[r2SCAN shifted to the HSE06 gap] indium oxide (No. 194): refractive index at long wavelengths = 2.02, electronic permittivity = 4.07, refractive index at 589 nm = 2.11, birefringence at long wavelengths = 0.036, birefringence at 589 nm = 0.006, onset of direct absorption at 1 per μm = 2.68 eV; vs measured: In2O3 (Ia-3): refractive index = 1.95 (at 1250 nm), electronic permittivity = 3.95
[r2SCAN+U+rVV10 shifted to the HSE06 gap] Mg₂VBr₆ (No. 162): refractive index at long wavelengths = 1.86, electronic permittivity = 3.44, refractive index at 589 nm = 1.89, birefringence at long wavelengths = 0.037, birefringence at 589 nm = 0.041, Abbe number = 39
[r2SCAN shifted to the HSE06 gap] Ba2PbNpO6 (C2/m): refractive index at long wavelengths = 2.25, electronic permittivity = 5.05, refractive index at 589 nm = 2.37, birefringence at long wavelengths = 0.025, birefringence at 589 nm = 0.027, Abbe number = 12
[r2SCAN+rVV10 shifted to the HSE06 gap] CsCaErCl₆ (No. 149): refractive index at long wavelengths = 1.60, electronic permittivity = 2.56, refractive index at 589 nm = 1.62, birefringence at long wavelengths = 0.003, birefringence at 589 nm = 0.003, Abbe number = 46
[r2SCAN shifted to the HSE06 gap] body-centered tetragonal zinc oxide: refractive index at long wavelengths = 1.91, electronic permittivity = 3.64, refractive index at 589 nm = 2.00, birefringence at long wavelengths = 0.028, birefringence at 589 nm = 0.057, onset of direct absorption at 1 per μm = 2.57 eV; vs measured: ZnO (hexagonal, P63mc): size of the birefringence = 0.016 (at 589 nm); ZnO (wurtzite, P63mc): electronic permittivity = 3.7 (298 K); ZnO (zincite, P63mc): refractive index = 2
[r2SCAN shifted to the HSE06 gap + SOC] Ba₃Bi₂ (No. 164): refractive index at long wavelengths = 3.35, electronic permittivity = 11.2, refractive index at 589 nm = 3.40, birefringence at long wavelengths = 0.081, birefringence at 589 nm = 0.087, onset of direct absorption at 1 per μm = 0.66 eV
[r2SCAN+rVV10 shifted to the HSE06 gap] Sn4GeTe5 (I4): refractive index at long wavelengths = 6.61, electronic permittivity = 43.8, refractive index at 589 nm = 3.66, birefringence at long wavelengths = 0.989, birefringence at 589 nm = 1.990, onset of direct absorption at 1 per μm = 0.63 eV
[r2SCAN+U+rVV10 shifted to the HSE06 gap] Pb₂MnI₆ (No. 162): refractive index at long wavelengths = 2.37, electronic permittivity = 5.62, refractive index at 589 nm = 2.54, birefringence at long wavelengths = 0.099, birefringence at 589 nm = 0.132, Abbe number = 11
[r2SCAN shifted to the HSE06 gap] Bi2OSe2 (Ibam): refractive index at long wavelengths = 3.59, electronic permittivity = 12.9, refractive index at 589 nm = 4.95, birefringence at long wavelengths = 0.659, birefringence at 589 nm = 1.303, onset of direct absorption at 1 per μm = 1.80 eV
[r2SCAN+U+rVV10 shifted to the HSE06 gap] KYCoBr₆ (No. 5): refractive index at long wavelengths = 1.80, electronic permittivity = 3.25, refractive index at 589 nm = 1.84, birefringence at long wavelengths = 0.030, birefringence at 589 nm = 0.036, Abbe number = 29
[r2SCAN shifted to the HSE06 gap] Li₂MgZnAs₂ (No. 115): refractive index at long wavelengths = 2.89, electronic permittivity = 8.33, refractive index at 589 nm = 3.31, birefringence at long wavelengths = 0.011, birefringence at 589 nm = 0.018, onset of direct absorption at 1 per μm = 1.83 eV
[r2SCAN shifted to the HSE06 gap] SrAl2C2 (P-3m1): refractive index at long wavelengths = 2.82, electronic permittivity = 7.98, refractive index at 589 nm = 3.52, birefringence at long wavelengths = 0.192, birefringence at 589 nm = 0.378, onset of direct absorption at 1 per μm = 2.14 eV
[r2SCAN+U+rVV10 shifted to the HSE06 gap] CrUI6 (C2/m): refractive index at long wavelengths = 2.29, electronic permittivity = 5.23, refractive index at 589 nm = 2.02, birefringence at long wavelengths = 0.518, birefringence at 589 nm = 0.886, onset of direct absorption at 1 per μm = 1.60 eV
[r2SCAN+rVV10 shifted to the HSE06 gap] Y₃NTe₃ (No. 14): refractive index at long wavelengths = 2.84, electronic permittivity = 8.08, refractive index at 589 nm = 3.35, birefringence at long wavelengths = 0.147, birefringence at 589 nm = 0.425, onset of direct absorption at 1 per μm = 2.16 eV
[r2SCAN+rVV10 shifted to the HSE06 gap] Zr₃IBr₇ (No. 156): refractive index at long wavelengths = 2.36, electronic permittivity = 5.56, refractive index at 589 nm = 2.63, birefringence at long wavelengths = 0.286, birefringence at 589 nm = 0.238, onset of direct absorption at 1 per μm = 1.57 eV
[r2SCAN+U shifted to the HSE06 gap] AgFeSi₂O₆ (No. 15): refractive index at long wavelengths = 1.85, electronic permittivity = 3.43, refractive index at 589 nm = 1.90, birefringence at long wavelengths = 0.034, birefringence at 589 nm = 0.041, Abbe number = 24
[r2SCAN+rVV10 shifted to the HSE06 gap] CsBSe₃ (No. 9): refractive index at long wavelengths = 2.21, electronic permittivity = 4.89, refractive index at 589 nm = 2.34, birefringence at long wavelengths = 0.370, birefringence at 589 nm = 0.503, Abbe number = 9.7
[r2SCAN shifted to the HSE06 gap] SrCdAsH (P63mc): refractive index at long wavelengths = 2.76, electronic permittivity = 7.61, refractive index at 589 nm = 3.19, birefringence at long wavelengths = 0.260, birefringence at 589 nm = 0.513, onset of direct absorption at 1 per μm = 1.85 eV
[r2SCAN shifted to the HSE06 gap] Li₂GeSeS₂ (No. 36): refractive index at long wavelengths = 2.19, electronic permittivity = 4.78, refractive index at 589 nm = 2.29, birefringence at long wavelengths = 0.075, birefringence at 589 nm = 0.109, Abbe number = 15
[r2SCAN shifted to the HSE06 gap] Cs2Ba2(CO3)3 (I213): refractive index at long wavelengths = 1.64, electronic permittivity = 2.69, refractive index at 589 nm = 1.65, Abbe number = 60, onset of direct absorption at 1 per μm = 6.53 eV, calculated onset above band gap = 0.28 eV
[r2SCAN shifted to the HSE06 gap] Ba₂NbVS₆ (No. 12): refractive index at long wavelengths = 3.22, electronic permittivity = 10.4, refractive index at 589 nm = 3.64, birefringence at long wavelengths = 0.274, birefringence at 589 nm = 0.318, onset of direct absorption at 1 per μm = 1.33 eV
[r2SCAN shifted to the HSE06 gap] Ga₃SiCN₃ (No. 6): refractive index at long wavelengths = 2.28, electronic permittivity = 5.18, refractive index at 589 nm = 2.34, birefringence at long wavelengths = 0.037, birefringence at 589 nm = 0.042, Abbe number = 30
[r2SCAN+rVV10 shifted to the HSE06 gap] C₇H₅Cl₂N₃ (No. 2): refractive index at long wavelengths = 1.81, electronic permittivity = 3.27, refractive index at 589 nm = 1.85, birefringence at long wavelengths = 0.301, birefringence at 589 nm = 0.338, Abbe number = 24
[r2SCAN+rVV10 shifted to the HSE06 gap] Rb₂LiBiCl₆ (No. 225): refractive index at long wavelengths = 1.83, electronic permittivity = 3.37, refractive index at 589 nm = 1.88, Abbe number = 24, onset of direct absorption at 1 per μm = 4.97 eV, calculated onset above band gap = 0.43 eV
[r2SCAN+rVV10 shifted to the HSE06 gap] Tl₂(SeO₃)₃ (No. 14): refractive index at long wavelengths = 2.02, electronic permittivity = 4.07, refractive index at 589 nm = 2.09, birefringence at long wavelengths = 0.101, birefringence at 589 nm = 0.106, Abbe number = 19
[r2SCAN+rVV10 shifted to the HSE06 gap] C₆H₆MnN₄S₂ (No. 14): refractive index at long wavelengths = 1.77, electronic permittivity = 3.13, refractive index at 589 nm = 1.81, birefringence at long wavelengths = 0.245, birefringence at 589 nm = 0.268, Abbe number = 28
[r2SCAN+U shifted to the HSE06 gap] CaMnGe2O6 (C2/c): refractive index at long wavelengths = 1.82, electronic permittivity = 3.31, refractive index at 589 nm = 1.85, birefringence at long wavelengths = 0.055, birefringence at 589 nm = 0.059, Abbe number = 35
[r2SCAN+rVV10 shifted to the HSE06 gap] Cd2GeSe4 (I-42m): refractive index at long wavelengths = 2.51, electronic permittivity = 6.29, refractive index at 589 nm = 2.74, birefringence at long wavelengths = 0.072, birefringence at 589 nm = 0.083, onset of direct absorption at 1 per μm = 2.40 eV
[r2SCAN+rVV10 shifted to the HSE06 gap] Zn2(SeO3)Cl2 (P21/c): refractive index at long wavelengths = 1.78, electronic permittivity = 3.19, refractive index at 589 nm = 1.81, birefringence at long wavelengths = 0.069, birefringence at 589 nm = 0.073, Abbe number = 39; vs measured: Zn2(SeO3)Cl2 (sophiite, Pccn): refractive index = 1.709 (at 589 nm, least principal value)
[r2SCAN+rVV10 shifted to the HSE06 gap] K3YPu2Se6 (C2/m): refractive index at long wavelengths = 2.19, electronic permittivity = 4.81, refractive index at 589 nm = 2.30, birefringence at long wavelengths = 0.180, birefringence at 589 nm = 0.249, onset of direct absorption at 1 per μm = 2.73 eV
[r2SCAN shifted to the HSE06 gap] Bi₆AmO₁₂ (No. 148): refractive index at long wavelengths = 2.67, electronic permittivity = 7.16, refractive index at 589 nm = 2.34, birefringence at long wavelengths = 0.121, birefringence at 589 nm = 1.022, onset of direct absorption at 1 per μm = 1.16 eV
[r2SCAN shifted to the HSE06 gap] CsLaSiO₄ (No. 11): refractive index at long wavelengths = 1.71, electronic permittivity = 2.92, refractive index at 589 nm = 1.73, birefringence at long wavelengths = 0.041, birefringence at 589 nm = 0.044, Abbe number = 52